First-principles data

When K₃Rb₃S₂Se₃Te in R3 is calculated with PBEsol, the unit cell volume (hexagonal axes) is 1281 Å³ and the number of formula units Z is 3.
When CuPd₂Sn in Fmmm is calculated with PBEsol, the unit cell volume (16 atoms) is 240.6 Å³.
We ran r2SCAN on F₅GeO₂P in I2₁2₁2₁ and found that its unit cell volume is 561.6 Å³, its number of atoms in the cell is 36 and its volume per atom is 15.60 Å³.
We ran PBE on BiKLaO₆Ta in P4mm (remark: doubtful) and found that its unit cell volume (Z = 1) is 165.9 Å³.